{"formula": "CrAlGeO6", "sg": "P42nm", "xc": "r2SCAN+U", "centroid of the phonon DOS [cm^-1]": 444, "Debye temperature from the mean phonon frequency [K]": 851, "largest phonon band gap [cm^-1]": 9, "zero-point vibrational energy [meV per atom]": 82.5, "specific heat capacity at constant volume cV (T = 298 K) [J/(g K)]": 0.621}
{"formula": "vanadium indium carbide V2InC", "sg": "P63/mmc", "xc": "DFT-r2SCAN", "Im ε_inter at ħω = 0.5 eV": 30, "Im ε_inter at ħω = 0.75 eV": 39, "Im ε_inter at ħω = 1 eV": 22, "Im ε_inter at ħω = 1.25 eV": 15, "Im ε_inter at ħω = 1.5 eV": 17, "Im ε_inter at ħω = 2 eV": 27}
{"formula": "platinum boride PtB", "sg": "P-3m1", "xc": "DFT-r2SCAN", "number of electrons in occupied 5d states per Pt atom": 8.7, "mean energy of the filled platinum 5d states measured from the Fermi level [eV]": -4.56, "number of electrons in occupied 2p states per B atom": 2.4, "mean energy of the filled boron 2p states measured from the Fermi level [eV]": -5.99}
{"formula": "magnesium beryllium zinc oxide MgBeZn2O4", "sg": "I-42m", "xc": "DFT-PBEsol", "electron effective mass [mₑ]": 0.29}
{"formula": "yttrium cobalt boride YCo3B2", "sg": "P6/mmm", "xc": "DFT-r2SCAN", "⟨V_Bader⟩(Y) [Å³]": 13.0, "⟨V_Bader⟩(Co) [Å³]": 11.4, "⟨V_Bader⟩(B) [Å³]": 8.6}
{"formula": "Rb3Se2S", "sg": "P-62m", "xc": "r2SCAN+rVV10", "effective hole mass parallel to the ab plane [mₑ]": 8.7, "hole effective mass along the c axis [mₑ]": 1.2}
{"formula": "La3YTi4O14", "sg": "R-3m", "xc": "DFT-r2SCAN", "ΔE(VB1–VB2) [eV]": 0.00}
{"formula": "Fe-Co-Pt compound FeCo3Pt", "sg": "P21/m", "case": "biaxially strained by +1.5% in the (001) plane", "xc": "DFT-r2SCAN", "net spin moment [μB/atom]": 1.75}
{"formula": "La3Pt2P4", "sg": "C2/m", "xc": "DFT-r2SCAN", "closest P–P contact distance [angstrom]": 2.32, "minimum Pt–P interatomic distance [angstrom]": 2.37, "minimum La–P interatomic distance [angstrom]": 3.09}
{"formula": "VScAsSe2", "sg": "P1", "xc": "r2SCAN+rVV10", "calculated band gap [eV]": 0.00}
{"formula": "Nb4Ti2Mo3", "sg": "P-3m1", "xc": "DFT-PBEsol", "frequency of the lowest Γ-point optical mode (negative values denote imaginary frequencies) [cm^-1]": 105.3, "phonon resistivity ρph perpendicular to c at T = 300 K [μΩ-cm]": 33.93, "phonon-limited resistivity along the c axis at 300 K [μΩ-cm]": 32.49, "λe-ph": 0.842, "electron mean free path at 300 K [nm]": 2.559}
{"formula": "lanthanum fluoride LaF3", "sg": "P63/mmc", "xc": "QSGW", "calculated minimum vertical band gap [eV]": 12.80, "median photon energy of the optical transitions [eV]": 18.42, "experiment": "LaF3 (P-3c1): band gap = 9.7 eV"}